compound  space group  functional  result
NaCl-type calcium telluride  -  PBE  cell volume 260.5 Å³; number of atoms in the cell 8; volume per atom 32.57 Å³
intermetallic TaPtCoAl  P4mm, no. 99  PBEsol  cell volume (4 atoms) 54.69 Å³; volume per atom 13.67 Å³
hafnium carbodiimide  Pbcn, no. 60  r²SCAN+rVV10  cell volume (Z = 4) 418.9 Å³; volume per atom 14.96 Å³
ordered GeS<sub>0.5</sub>Te<sub>0.5</sub>  R3m, no. 160  PBE  cell volume (hexagonal axes) 293.3 Å³; number of atoms in the cell 12
ordered Cu<sub>2</sub>Sn<sub>0.5</sub>Si<sub>0.5</sub>S<sub>3</sub>  Cm, no. 8  r²SCAN+D3(BJ)  cell volume (24 atoms) 440.9 Å³; volume per atom 18.37 Å³
Fr3CrO4F  I4/mcm  r2SCAN  cell volume (36 atoms) 842.4 Å³
perovskite YTiO<sub>3</sub>  -  revPBE+D3  cell volume (20 atoms) 228.2 Å³; volume per atom 11.41 Å³
CuAgB<sub>2</sub>Se<sub>4</sub>  I-4, no. 82  LDA  cell volume (Z = 2) 275.7 Å³
BiNiNbO5  Pm  r²SCAN+rVV10  cell volume 109.7 Å³; number of atoms in the cell 8
Tl<sub>2</sub>Ga<sub>2</sub>SeTe<sub>3</sub>  Fmm2, no. 42  PET-OMat-S (machine-learned potential)  cell volume 1006 Å³; number of formula units Z 4
theta-Ni2Si  P63/mmc  r2SCAN  cell volume (Z = 2) 63.90 Å³
intermetallic WAu<sub>4</sub>  I4/m, no. 87  PBEsol  cell volume (10 atoms) 168.0 Å³
BaCo<sub>6</sub>As<sub>4</sub> (barium cobalt arsenide)  I4/mmm, no. 139  r2SCAN  cell volume 342.3 Å³; number of atoms in the cell 22; volume per atom 15.56 Å³
intermetallic Ta<sub>4</sub>Nb<sub>7</sub>Mo  I4/mmm, no. 139  SevenNet-0 (machine-learned potential)  cell volume (Z = 2) 432.8 Å³; volume per atom 18.03 Å³
Al<sub>4</sub>AsSb<sub>3</sub>  Fmm2, no. 42  HSE06  cell volume 883.0 Å³; number of formula units Z 4
SrSnTi2Se6  P4/mmm  MACE-MPA-0 (machine-learned potential)  cell volume (10 atoms) 247.1 Å³